When MnCu3 intermetallic (Cmmm) is calculated with DFT (PBEsol) (remark: not the ground state), the magnetic moment is 3.54 μB/formula unit.